1. KInAt4 (space group Pnna): r²SCAN E_f -0.83 eV/atom
2. Pt₃HgTl₂ (space group P6/mmm): r²SCAN+rVV10 magnetization M 0.00 μB per atom
3. MgCu2-type SrAl₂: GGA-PBE average volume per atom 23.8 Å^3/atom
4. BaCuCl (space group P4/nmm): r²SCAN magnetization M 0.00 μB per atom
5. Ti3Te2 (space group I4/mmm): r²SCAN+D4 magnetization M 0.00 μB per atom
6. SrGeB₂O₆ (space group P1): r²SCAN density 4.34 g cm⁻³, energy above the convex hull of competing phases 57 meV per atom, cohesive energy Ec 6.06 eV/atom
7. Ta2Ni3P3 (space group Amm2): GGA-PBEsol density 9.71 g cm⁻³, total density of states (TDOS) at EF 0.37 per eV per atom
8. silicon grown at 1200 °C with boron and tin doping concentrations of 10^18.7 and 10^19.5 cm⁻³: VASP (PBEsol) (remark: in holes, at the solubility limit) common logarithm of the doping limit per cubic centimetre 20.23
9. SrYMnFeO₆ (space group P-1): r²SCAN+U largest atomic magnetic moment 3.92 μB, magnetic polarization J 0.83 T, energy of the lowest non-ferromagnetic order relative to the ferromagnetic state 5 meV per magnetic atom
10. TiVSi₄ (space group F222): GGA-PBEsol computed energy band gap 0.00 eV
11. KLi2Sb (space group Pmmn): r²SCAN+rVV10 magnetization M 0.00 μB per atom
12. Cs₂NaAl₃F₁₂ (space group R-3m): r²SCAN+rVV10 magnetization M 0.00 μB per atom
13. LuMn2S4 (space group Fd-3m): r²SCAN average volume per atom 21.5 Å^3/atom
14. Ga4InAs5 (space group R3m): LAK directionally averaged hole effective mass (harmonic mean) 0.138 mₑ
15. NaAuBr₄ (space group I4/mcm): r²SCAN+rVV10 (remark: without LO-TO splitting) highest Γ-point phonon frequency 233 1/cm
16. InCrO₃ (space group R3c), start: HSE06: G₀W₀@HSE06 G0W0 quasiparticle band gap with an HSE06 starting point 3.80 eV, minimum spin-conserving direct band gap (HSE06+G0W0) 4.07 eV, CBM exchange splitting (G0W0, HSE06 starting point) 0.07 eV, VBM spin splitting (G0W0, HSE06 starting point) 1.40 eV
17. cinnabar CdTe (space group P3121), (10-10) surface, 17.0 Å film: PBE+D3(BJ) (remark: doubtful: it includes the strain energy of another functional's geometry) E_surf 0.65 J m-2
18. CsBr2F (space group P4/mmm), +3% biaxial strain in the (001) plane, other dimensions held: TPSS computed smallest direct gap 2.103 eV
19. TaHf2C3 (space group P-3m1): PET-OMat-S (machine-learned potential) G_VRH 185.4 GPa, Young's modulus E in the Hill approximation 447.6 GPa, elastic modulus C11 494.4 GPa, elastic modulus C12 126.2 GPa, elastic modulus C13 145.4 GPa, elastic modulus C33 471.6 GPa
20. LiSrTl (space group P-62m): r²SCAN density 5.36 g cm⁻³, energy above the convex hull of competing phases 49 meV per atom, cohesive energy Ec 2.14 eV/atom
21. crystal of ZnTe grown at anion share 0.31 and a temperature of 450 °C, with phosphorus doping of 10^17.65 per cm³: HSE (33% exact exchange) defect energies in mass action decimal logarithm of the hole number density per cubic centimetre 17.56, log10 of the compensating charge concentration in cm⁻³ 12.34
22. Ba2MgOsO6 (space group Fm-3m): r²SCAN decomposition energy per O₂ released 5.10 eV per molecule, weight fraction released as O₂ in the first step 8.2 %
23. purple plague (AuAl₂), under biaxial strain of +1.6% in the (110) plane, other dimensions fixed: WC DOS within ~0.2 eV of EF 0.310 states/eV per atom, mean Fermi speed 10.76 10⁵ m/s
24. Al₂AsSb (space group P-4m2), under 1 GPa: RPBE average electron effective mass 0.16 mₑ